First-principles data

Crystal; Symmetry; Method; Formation enthalpy [eV atom⁻¹]
Os2BeB; P-6m2; r2SCAN; -0.14
Be18NbWO22F3; P1; r2SCAN; -2.93
cubic perovskite RbSrCl3; -; r2SCAN; -2.55
MgZr2Tl; Fm-3m; r2SCAN; 0.00
K3TlO3; C2/m; r2SCAN; -1.23
SrMg5As4; P-3m1; r2SCAN+rVV10; -0.95
PtHfSe2S2; R-3m; r2SCAN+D4; -1.13
CdAsO2Cl; P21; HSE06+D3; -1.23
BeVO2(AsO4); Fdd2; r2SCAN; -2.10
K2Hg3Se4; Ibam; r2SCAN+rVV10; -0.69
Rb2AgAuCl6; I4/mmm; HSEsol; -1.15
IrPtSi2; P2_1/m; PBEsol; -0.79